Q: What does r2SCAN give for HoNiP<sub>2</sub> in I-4m2, tetragonal?
A: The resistivity ρ at 300 K is 20.7 μΩ-cm.

Q: What does PBEsol give for SnP3 in R-3m?
A: The resistivity ρ at 300 K is 35.9 μΩ-cm.

Task: estimate the r2SCAN result for Y<sub>2</sub>RhH<sub>2</sub> in I4/mmm, tetragonal.
Answer: resistivity ρ at 300 K 11.6 μΩ-cm

Q: What does r2SCAN give for Ti<sub>4</sub>AlGeC<sub>2</sub> in P-6m2, hexagonal?
A: The resistivity ρ at 300 K is 18.3 μΩ-cm.

Task: estimate the r2SCAN result for Zr<sub>2</sub>SiAsTe<sub>2</sub> in P-4m2, tetragonal.
Answer: resistivity ρ at 300 K 18.2 μΩ-cm

Q: What does r2SCAN give for ThGaAl in P-6m2, hexagonal?
A: The resistivity ρ at 300 K is 30.3 μΩ-cm.

Task: estimate the PBEsol result for SbIn in Pm-3m, cubic (on the lattice of RhIn).
Answer: resistivity ρ at 300 K 2.3 μΩ-cm

Task: estimate the PBEsol result for hafnium monocarbide in Fm-3m, cubic (on the lattice of NbC).
Answer: resistivity ρ at 300 K 9.0 μΩ-cm
As measured, unstrained HfC (cubic (A1), Fm-3m) has a resistivity of 37 μΩ cm.

Q: What does r2SCAN give for YbCdPb in P-62m, hexagonal?
A: The resistivity ρ at 300 K is 73.7 μΩ-cm.

Q: What does PBEsol give for HfWVC2 in R3m?
A: The resistivity ρ at 300 K is 20.3 μΩ-cm.

Q: What does r2SCAN give for LaAu<sub>5</sub>In in I-4m2, tetragonal?
A: The resistivity ρ at 300 K is 30.5 μΩ-cm.

Task: estimate the PBEsol result for NiAs-type IrSn in P6<sub>3</sub>/mmc, hexagonal (remark: doubtful).
Answer: resistivity ρ at 300 K 9.7 μΩ-cm

Q: What does PBEsol give for CsSc3Bi2Te2 in R-3m?
A: The resistivity ρ at 300 K is 51.9 μΩ-cm.

Task: estimate the r2SCAN result for ScCuSn in P6<sub>3</sub>mc, hexagonal.
Answer: resistivity ρ at 300 K 21.2 μΩ-cm

Task: estimate the PBEsol result for LiNiGa<sub>2</sub> in Fm-3m, cubic.
Answer: resistivity ρ at 300 K 7.2 μΩ-cm

Q: What does PBEsol give for SrPtP in P63/mmc?
A: The resistivity ρ at 300 K is 35.0 μΩ-cm.

Q: What does r2SCAN give for fcc elemental silver?
A: The resistivity ρ at 300 K is 1.8 μΩ-cm.
As measured, it has a resistivity of 1.6 μΩ cm (bulk).

Q: What does PBEsol give for HfNbN<sub>2</sub> in P-6m2, hexagonal?
A: The resistivity ρ at 300 K is 23.9 μΩ-cm.

Q: What does r2SCAN give for L12 scandium trialuminide (at 10 GPa)?
A: The resistivity ρ at 300 K is 4.5 μΩ-cm.

Q: What does r2SCAN give for Ta<sub>2</sub>ReTc in Fm-3m, cubic?
A: The resistivity ρ at 300 K is 4.3 μΩ-cm.

Q: What does PBEsol give for Re<sub>3</sub>Pt in P6<sub>3</sub>/mmc, hexagonal?
A: The resistivity ρ at 300 K is 10.4 μΩ-cm.

Task: estimate the PBEsol result for NaIn in Fd-3m, cubic (+2.4% biaxial strain in the (001) plane, other dimensions held) (remark: doubtful).
Answer: resistivity ρ at 300 K 31.6 μΩ-cm

Task: estimate the PBEsol result for B11 ZrAg in P4/nmm, tetragonal (at 3 GPa).
Answer: resistivity ρ at 300 K 13.8 μΩ-cm

Task: estimate the r2SCAN result for hcp Mg in P63/mmc.
Answer: resistivity ρ at 300 K 4.2 μΩ-cm
In the lab, it shows a resistivity of 4.5 μΩ cm (hcp, 293 K).